Computed values

r2SCAN, harmonic predicts that HoTaN2 in P6_3/mmc, #194 has a ratio of the lowest phonon gap's upper edge to its lower (1 if there is no gap) by r2SCAN of 2.12, a zero-point energy by r2SCAN of 66.0 meV per atom and a vibrational entropy at 298 K by r2SCAN of 80.0 J/(mol K).

r2SCAN, harmonic predicts that ErHgGa in P6_3mc, #186 has a ratio of the lowest phonon gap's upper edge to its lower (1 if there is no gap) by r2SCAN of 1.21, a zero-point energy by r2SCAN of 20.6 meV per atom and a vibrational entropy at 298 K by r2SCAN of 130.5 J/(mol K).

harmonic phonons (r2SCAN, with PBEsol+U's Born charges) predicts that Ni3CoO4 in I4/mmm, #139 has a ratio of the lowest phonon gap's upper edge to its lower (1 if there is no gap) by r2SCAN of 1, a zero-point energy by r2SCAN of 57.1 meV per atom, a vibrational entropy at 298 K by r2SCAN of 157.6 J/(mol K) and a harmonic heat capacity at 298 K by r2SCAN of 164.0 J/(mol K).

r2SCAN, harmonic predicts that MgTiO2 in P63/mmc has a ratio of the lowest phonon gap's upper edge to its lower (1 if there is no gap) by r2SCAN of 1, a zero-point energy by r2SCAN of 75.6 meV per atom and a vibrational entropy at 298 K by r2SCAN of 52.4 J/(mol K).